DFT results

Ta₁₀Ge₇ in P3̄1m | DFT (r2SCAN) | unit cell volume: 280.4 Å³ | number of formula units Z: 1 | volume per atom: 16.49 Å³
BeCu₂PbSe₄ in I4̄2m | PET-OMAD-S (machine-learned potential) | unit cell volume: 346.4 Å³ | number of formula units Z: 2 | volume per atom: 21.65 Å³